DFT results

According to DFT-LDA, Co4PdPt3 (P4mm) (remark: another spin order may be lower) has a net magnetic moment of 8.31 μB/formula unit.
According to r2SCAN+rVV10, AgGe2Te3 (Immm) has a net magnetic moment of 0.00 μB/formula unit.